DFT results

According to HSE06+SOC, KCu3Te2 in C2/m has an intrinsic σ/τ at 900 K of 0.0027 ×10¹⁸ per Ω m s.
At the HSE06+SOC level, Sr4BiNTe in I4mm shows a σ_aa/τ at zero doping and T = 600 K of 0.00041 ×10¹⁸ per Ω m s, a σ_aa/τ at zero doping and T = 900 K of 0.016 ×10¹⁸ per Ω m s, a σ_c/τ (undoped, 600 K) of 0.00012 ×10¹⁸ per Ω m s and a σ_c/τ (undoped, 900 K) of 0.0049 ×10¹⁸ per Ω m s.
At the r2SCAN+SOC level, KNbS2 in P63/mmc (remark: The undoped crystal's own electrons and holes change the coefficient by 10 μV/K or more up to 10¹⁸ per cm³ at 900 K, and the second set's often at heavier doping and lower temperature too. Those values hang on the gap, and on giving electrons and holes the same relaxation time. r2SCAN usually makes a gap too narrow. HSE06 gives these bands a gap of 1.29 eV) shows an intrinsic σ/τ at 600 K of 0.00076 ×10¹⁸ per Ω m s and an intrinsic σ/τ at 900 K of 0.030 ×10¹⁸ per Ω m s.
At the HSE06+SOC level, Ba3AlSb3 in Cmce shows a σ_aa/τ at zero doping and T = 600 K of 0.0011 ×10¹⁸ per Ω m s, a σ_aa/τ at zero doping and T = 900 K of 0.026 ×10¹⁸ per Ω m s, an intrinsic b-axis conductivity per unit relaxation time (σ_b/τ) at T = 600 K of 0.0015 ×10¹⁸ per Ω m s, an intrinsic b-axis conductivity per unit relaxation time (σ_b/τ) at T = 900 K of 0.041 ×10¹⁸ per Ω m s, a σ_c/τ (undoped, 600 K) of 0.0021 ×10¹⁸ per Ω m s and a σ_c/τ (undoped, 900 K) of 0.052 ×10¹⁸ per Ω m s.
According to HSE06+SOC, CaIn2As2 in R-3m has a σ_aa/τ at zero doping and T = 300 K of 8e-05 ×10¹⁸ per Ω m s, a σ_aa/τ at zero doping and T = 600 K of 0.017 ×10¹⁸ per Ω m s, a σ_aa/τ at zero doping and T = 900 K of 0.14 ×10¹⁸ per Ω m s, a σ_c/τ (undoped, 600 K) of 0.050 ×10¹⁸ per Ω m s and a σ_c/τ (undoped, 900 K) of 0.40 ×10¹⁸ per Ω m s.
At the r2SCAN+SOC level, AgScSe2 in P-3m1 (remark: The undoped crystal's own electrons and holes change the coefficient by 10 μV/K or more up to 10¹⁸ per cm³ at 900 K, and the second set's often at heavier doping and lower temperature too. Those values hang on the gap, and on giving electrons and holes the same relaxation time. r2SCAN usually makes a gap too narrow. HSE06 gives these bands a gap of 1.38 eV) shows an intrinsic σ/τ at 600 K of 0.0013 ×10¹⁸ per Ω m s and an intrinsic σ/τ at 900 K of 0.045 ×10¹⁸ per Ω m s.
According to r2SCAN+SOC, BaLaAgSe3 in Cmcm has a σ_aa/τ at zero doping and T = 900 K of 9.7e-05 ×10¹⁸ per Ω m s, an intrinsic b-axis conductivity per unit relaxation time (σ_b/τ) at T = 900 K of 6e-05 ×10¹⁸ per Ω m s and a σ_c/τ (undoped, 900 K) of 4.6e-05 ×10¹⁸ per Ω m s.
At the HSE06+SOC level, ZnGa2Te3S in P1 shows an intrinsic σ/τ at 900 K of 0.00012 ×10¹⁸ per Ω m s.
According to HSE06+SOC, Hg3BeS4 in I-42m has an intrinsic σ/τ at 900 K of 0.0014 ×10¹⁸ per Ω m s.